Simulation summary

[r²SCAN] TaPt2 on GaN(0001): interface energy E_int = 1.72 J/m²
[r²SCAN] PbBeSi2O6 (C2/c): mean Bader charge on lead atoms = 1.45 e, mean Bader charge on beryllium atoms = 1.77 e, mean Bader charge on silicon atoms = 3.34 e, mean Bader charge on oxygen atoms = -1.65 e